Compound; Space group; Theory; Remark; Result; measured
Ac₂Be₂SiO₇; P4̄2₁m; DFT (r2SCAN); -; "calculated E_g (direct) 4.90 eV; calculated SOC-corrected band gap 4.82 eV"; -
C₁₅H₁₂F₂N₄O; P1̄; hybrid DFT (HSE06); -; "calculated E_g (direct) 3.53 eV; calculated SOC-corrected band gap 3.49 eV"; -
ZnMnCr₄S₈; F4̄3m; hybrid DFT (HSE06); -; calculated E_g (direct) 1.85 eV; -
Ca₂ScSbO₆; P2₁/m; hybrid DFT (HSE06); -; "calculated E_g (direct) 4.81 eV; calculated SOC-corrected band gap 4.72 eV; calculated direct gap E_g,dir with spin-orbit coupling included 4.81 eV"; -
EuMg2Al2N4; Cm; hybrid DFT (HSE06); -; calculated E_g (direct) 1.95 eV; -
SrZr(BO₃)₂; R3̄; DFT (r2SCAN); -; calculated E_g (direct) 5.26 eV; -
Ba2Fe2OS2F2; I4/mmm; DFT (r2SCAN); -; calculated E_g (direct) 0.73 eV; -
Li₃CuSe₂; Ibam; hybrid DFT (HSE06); -; "calculated E_g (direct) 3.15 eV; calculated SOC-corrected band gap 3.12 eV"; -
CsDyCdSe₃; Cmcm; HSEsol; 4f levels left out; calculated E_g (direct) 3.04 eV; band gap = 2.57 eV (single crystal, (010) face)
HgGa2Se2S2; C2; hybrid DFT (HSE06); -; "calculated E_g (direct) 2.19 eV; calculated SOC-corrected band gap 2.13 eV; calculated direct gap E_g,dir with spin-orbit coupling included 2.13 eV"; -
FrRh(SO4)2; P-1; hybrid DFT (HSE06); -; "calculated E_g (direct) 3.80 eV; calculated SOC-corrected band gap 3.61 eV; calculated direct gap E_g,dir with spin-orbit coupling included 3.80 eV"; -
AgCoPO₄; P1̄; hybrid DFT (HSE06); -; calculated E_g (direct) 3.56 eV; -